{"formula": "tetragonal GdNi2B2C", "sg": "I4/mmm", "xc": "r2SCAN meta-GGA", "formation energy from the elements [eV atom⁻¹]": -0.53}
{"formula": "τ-MnAl", "case": "uniaxially strained by +1% along [100], zero transverse strain", "xc": "r2SCAN meta-GGA", "lowest ω_opt(Γ) (< 0 if imaginary) [1/cm]": 275.5}
{"formula": "tetragonal SrCoGe3", "sg": "I4mm", "xc": "r2SCAN meta-GGA", "rigidity modulus [GPa]": 45.0, "modulus of elasticity in tension [GPa]": 115, "Poisson's ratio ν": 0.28, "volumetric mass density [g/cm^3]": 6.45, "modulus of hydrostatic compression [GPa]": 87.3, "elastic anisotropy (universal index)": 0.06}
{"formula": "In3AlGaPAs4", "sg": "C2", "case": "-4.5% biaxial strain in the (100) plane", "xc": "HSE06 hybrid DFT", "calculated minimum vertical band gap [eV]": 1.213, "E_strained − E_unstrained [meV atom⁻¹]": 37.73}
{"formula": "C2N2O6S2", "sg": "C2/c", "case": "at 3 GPa", "xc": "DFT-LDA", "average electron effective mass [m0]": 3.08}
{"formula": "Te (10-10) (P3121)/Rh2O3 (010) (Pbcn)", "xc": "r2SCAN+rVV10", "interfacial work of separation [J m⁻²]": 1.37, "minimum atom–atom distance between film and substrate [Å]": 2.16, "interfacial dipole shift [eV]": -1.33}
{"formula": "cubic Sr2NiRhO6", "sg": "Fm-3m", "xc": "r2SCAN+U", "net magnetic moment μ [μB per atom]": 0.00}
{"formula": "PdSb2 (100) (Pa-3)/ZnF2 (110) (P42/mnm)", "xc": "r2SCAN+rVV10", "remark": "this method failed a lab check: work of separation", "interfacial work of separation [J m⁻²]": 0.603}
{"formula": "hexagonal Pd2InSb", "sg": "P-6m2", "xc": "r2SCAN meta-GGA", "B_0 [GPa]": 115}
{"formula": "Li2B6O9F2", "sg": "Cc", "case": "Mg on Li's site, site 4a at 0.08 0.25 0.17, in the growth that favours it most", "xc": "r2SCAN with HSE06 band edges", "E_form at the VBM (q = +1) [eV]": -3.53, "E_form at the VBM (q = 0) [eV]": 2.80, "E_form at the VBM (q = -1) [eV]": 7.92, "E_form at the VBM (q = -2) [eV]": 15.32, "E_form at the VBM (q = -3) [eV]": 22.48}
{"formula": "orthorhombic Co2PtNi4", "sg": "Imm2", "xc": "DFT (PBEsol)", "atomic volume [Å^3/atom]": 11.2}
{"formula": "ErAs/4H-SiC (0001) contact", "xc": "r2SCAN meta-GGA", "interfacial energy γ [J m⁻²]": 2.07}
{"formula": "orthorhombic CaV2O5", "sg": "Pmmn", "xc": "DFT (PBEsol)", "remark": "not the ground state", "atomic volume [Å^3/atom]": 12.4}
{"formula": "trigonal GeV2C2Sn", "sg": "P3m1", "xc": "PET-OMat-S (machine-learned potential)", "atomic volume [Å^3/atom]": 15.7}
{"formula": "trigonal HgCrSbCl6", "sg": "P312", "xc": "r2SCAN+U+rVV10", "paramagnetic Curie–Weiss temperature [K]": -14}
{"formula": "CuAlTeSe", "sg": "Cc", "case": "Fe on Cu's site", "xc": "r2SCAN with HSE06 band edges", "PL band width W(300 K) for electron capture by the +1 state [eV]": 0.20}
{"formula": "triclinic C8H12O4", "sg": "P-1", "case": "neutral V_C, Wyckoff 2i, x = 0.09, y = 0.23, z = 0.46, carbon-rich growth", "xc": "r2SCAN+rVV10", "defect formation energy (no ionic relaxation) [eV]": 6.99, "Δμ_tot [μ_B]": 0.0}
{"formula": "monoclinic La4RhPtTe2", "sg": "P2/m", "xc": "r2SCAN+rVV10", "400–700 nm absorption cross section per volume of a sphere in water in the small-particle limit [μm²/μm³]": 10, "700–1350 nm absorption cross section per volume of a sphere in water in the small-particle limit [μm²/μm³]": 11}
{"formula": "monoclinic Rb4HfO4", "sg": "P21/c", "xc": "Boltzmann equation in r2SCAN", "ratio of coherence conductivity κ_c to total lattice thermal conductivity κ_L at room temperature (BTE with the r2SCAN functional) [%]": 40.52, "ratio of maximum to minimum directional lattice thermal conductivity at room temperature from the Boltzmann transport equation with the r2SCAN functional": 1.19, "r2SCAN phonon thermal conductivity κ_ph in the direction of poorest heat conduction at room temperature [W/mK]": 0.71, "mean ratio of phonon line width to phonon frequency at room temperature (DFT-BTE, r2SCAN) [%]": 5.78, "mean κ_lat at room temperature obtained by solving the phonon Boltzmann equation with r2SCAN force constants [W/mK]": 0.76}
{"formula": "rhombohedral Sr2Zn7", "sg": "R-3m", "xc": "r2SCAN meta-GGA", "formation energy from the elements [eV atom⁻¹]": -0.21}
{"formula": "monoclinic NaZn(SO4)F(1 3 0) slab", "sg": "C2/c", "case": "terminated by 2 O over OF", "xc": "r2SCAN meta-GGA", "shift of the outer O atoms toward the vacuum, relative to the slab midplane [Å]": -0.11}
{"formula": "orthorhombic PbGeS2(0 0 1) slab", "sg": "Pmc21", "xc": "r2SCAN+rVV10", "remark": "may be polar", "surface energy γ [J m⁻²]": 0.49}
{"formula": "TiMoS4", "sg": "R3m", "case": "on the lattice of ZrMoS4", "xc": "HSE06+D3(BJ)", "calculated energy gap [eV]": 0.00}
{"formula": "monoclinic K3Ac2ScS6", "sg": "C2/m", "xc": "r2SCAN+rVV10", "⟨q_Bader⟩(K) [e]": 0.81, "⟨q_Bader⟩(Sc) [e]": 1.91, "⟨q_Bader⟩(Ac) [e]": 2.05, "⟨q_Bader⟩(S) [e]": -1.41}
{"formula": "orthorhombic Mn3Co2RuAs3", "sg": "Amm2", "xc": "r2SCAN meta-GGA", "N(E_F) [per eV per atom]": 0.48}
{"formula": "TiFe2In", "sg": "P4/mmm", "xc": "r2SCAN meta-GGA", "remark": "doubtful: it relaxed to a cell whose proportions differ from the given one's by over 8%", "B_0 [GPa]": 106}
{"formula": "tetragonal CoPtCu", "sg": "P4/nmm", "xc": "r2SCAN meta-GGA", "imaginary part of the interband dielectric function at 0.5 eV": 58, "imaginary part of the interband dielectric function at 0.75 eV": 49, "imaginary part of the interband dielectric function at 1 eV": 42, "imaginary part of the interband dielectric function at 1.25 eV": 41, "imaginary part of the interband dielectric function at 1.5 eV": 34, "imaginary part of the interband dielectric function at 2 eV": 23}
{"formula": "TlSe-type TlInS2(1 1 0) slab", "sg": "I4/mcm", "xc": "r2SCAN meta-GGA", "surface energy γ [J m⁻²]": 0.16}
{"formula": "tetragonal Ti2Nb", "sg": "I4/mmm", "xc": "BEEF-vdW", "atomic volume [Å^3/atom]": 17.4}
{"formula": "half-Heusler LiMgSb", "sg": "F-43m", "xc": "r2SCAN meta-GGA", "relative total energy ΔE of the ZrBeSi-type polymorph [meV atom⁻¹]": 167}
{"formula": "orthorhombic Ni5IrPt6", "sg": "Immm", "xc": "r2SCAN with spin–orbit coupling", "anisotropy constant K [MJ/m³]": 2.07, "magnetocrystalline anisotropy (MCA) [meV per magnetic atom]": 0.35, "magnetic anisotropy field H_K [T]": 10, "κ (magnetic hardness)": 3.09, "upper bound on (BH)_max [kJ/m³]": 54, "total spin magnetisation (μ₀M_spin) [T]": 0.52}
{"formula": "rhombohedral FeI3", "sg": "R-3", "xc": "r2SCAN+rVV10", "volumetric mass density [g/cm^3]": 5.191, "mean NN distance [Å]": 2.766, "unit cell dimension a [Å]": 6.953, "unit-cell parameter c [Å]": 20.01, "average Fe-site bond length (6 nearest neighbors) [Å]": 2.767}